{"compound": "MgFeP4O12", "space_group": "C2/c, no. 15", "method": "r²SCAN+U", "hydrostatic pressure coefficient of the energy gap [meV/GPa]": -1.0, "computed change in band gap per unit volumetric strain [eV]": 0.06, "computed hydrostatic deformation potential of the lowest direct gap (dE/d ln V) [eV]": 0.09, "log-log slope of magnetic moment versus volume": 0.00, "B [GPa]": 66.8}
{"compound": "FeP2O6", "space_group": "C2/c, no. 15", "method": "r²SCAN+U", "hydrostatic pressure coefficient of the energy gap [meV/GPa]": -17.9, "computed change in band gap per unit volumetric strain [eV]": 1.12, "computed hydrostatic deformation potential of the lowest direct gap (dE/d ln V) [eV]": 1.13, "log-log slope of magnetic moment versus volume": 0.01, "B [GPa]": 62.8}
{"compound": "CuAlHfS4", "space_group": "Imma, no. 74", "method": "r2SCAN", "hydrostatic pressure coefficient of the energy gap [meV/GPa]": -26.5, "computed change in band gap per unit volumetric strain [eV]": 2.44, "computed hydrostatic deformation potential of the lowest direct gap (dE/d ln V) [eV]": 2.44, "B [GPa]": 92.0}
{"compound": "ordered Hg0.5Zn0.5O", "space_group": "R-3m, no. 166", "method": "r2SCAN", "hydrostatic pressure coefficient of the energy gap [meV/GPa]": 7.1, "computed change in band gap per unit volumetric strain [eV]": -0.76, "computed hydrostatic deformation potential of the lowest direct gap (dE/d ln V) [eV]": -0.02, "B [GPa]": 107}
{"compound": "Na2H2P2O7·6H2O", "space_group": "C2/c, no. 15", "method": "r²SCAN+rVV10", "hydrostatic pressure coefficient of the energy gap [meV/GPa]": 140, "computed change in band gap per unit volumetric strain [eV]": -4.30, "computed hydrostatic deformation potential of the lowest direct gap (dE/d ln V) [eV]": -4.30, "B [GPa]": 30.7}
{"compound": "NaCN2H", "space_group": "Pbcm, no. 57", "method": "r2SCAN", "hydrostatic pressure coefficient of the energy gap [meV/GPa]": 109, "computed change in band gap per unit volumetric strain [eV]": -3.12, "computed hydrostatic deformation potential of the lowest direct gap (dE/d ln V) [eV]": -3.12, "B [GPa]": 28.6}
{"compound": "Na2ZnSn2S6", "space_group": "Fdd2", "method": "r²SCAN+rVV10", "hydrostatic pressure coefficient of the energy gap [meV/GPa]": 36.2, "computed change in band gap per unit volumetric strain [eV]": -1.01, "computed hydrostatic deformation potential of the lowest direct gap (dE/d ln V) [eV]": -1.01, "B [GPa]": 27.8}
{"compound": "BaSrCuO3", "space_group": "Imm2", "method": "r2SCAN", "hydrostatic pressure coefficient of the energy gap [meV/GPa]": 0.6, "computed change in band gap per unit volumetric strain [eV]": -0.06, "computed hydrostatic deformation potential of the lowest direct gap (dE/d ln V) [eV]": -0.13, "log-log slope of magnetic moment versus volume": 0.09, "B [GPa]": 97.3}
{"compound": "TlTmS2", "space_group": "R-3m", "method": "r²SCAN+rVV10", "remark": "4f levels left out", "hydrostatic pressure coefficient of the energy gap [meV/GPa]": -15.9, "computed change in band gap per unit volumetric strain [eV]": 0.88, "B [GPa]": 55.3}
{"compound": "Hf2N2Se", "space_group": "P-3m1, no. 164", "method": "r2SCAN", "hydrostatic pressure coefficient of the energy gap [meV/GPa]": -0.9, "computed change in band gap per unit volumetric strain [eV]": 0.14, "computed hydrostatic deformation potential of the lowest direct gap (dE/d ln V) [eV]": -1.10, "B [GPa]": 167}
{"compound": "C16H14Cl2CuN4S2", "space_group": "P2_1/c, no. 14", "method": "r²SCAN+rVV10", "hydrostatic pressure coefficient of the energy gap [meV/GPa]": -30.8, "computed change in band gap per unit volumetric strain [eV]": 0.46, "computed hydrostatic deformation potential of the lowest direct gap (dE/d ln V) [eV]": 0.92, "B [GPa]": 15.1}
{"compound": "C8H21NO4S", "space_group": "P-1, no. 2", "method": "r²SCAN+rVV10", "hydrostatic pressure coefficient of the energy gap [meV/GPa]": 341, "computed change in band gap per unit volumetric strain [eV]": -3.60, "computed hydrostatic deformation potential of the lowest direct gap (dE/d ln V) [eV]": -3.70, "B [GPa]": 10.6}
{"compound": "Ir2(SO4)3", "space_group": "R-3, no. 148", "method": "r2SCAN", "hydrostatic pressure coefficient of the energy gap [meV/GPa]": 34.5, "computed change in band gap per unit volumetric strain [eV]": -2.71, "computed hydrostatic deformation potential of the lowest direct gap (dE/d ln V) [eV]": -2.91, "B [GPa]": 78.6}
{"compound": "Ba4Y2Cu6O13", "space_group": "Fmmm, no. 69", "method": "r2SCAN", "hydrostatic pressure coefficient of the energy gap [meV/GPa]": -0.2, "computed change in band gap per unit volumetric strain [eV]": 0.02, "B [GPa]": 101}
{"compound": "CuCoF4", "space_group": "I4/mcm", "method": "r²SCAN+U", "hydrostatic pressure coefficient of the energy gap [meV/GPa]": -3.1, "computed change in band gap per unit volumetric strain [eV]": 0.37, "computed hydrostatic deformation potential of the lowest direct gap (dE/d ln V) [eV]": 0.47, "log-log slope of magnetic moment versus volume": 0.07, "B [GPa]": 120}
{"compound": "cubic Zn-Cl boracite (Zn3B7O13Cl)", "method": "r2SCAN", "hydrostatic pressure coefficient of the energy gap [meV/GPa]": 42.7, "computed change in band gap per unit volumetric strain [eV]": -7.38, "computed hydrostatic deformation potential of the lowest direct gap (dE/d ln V) [eV]": -7.38, "B [GPa]": 173}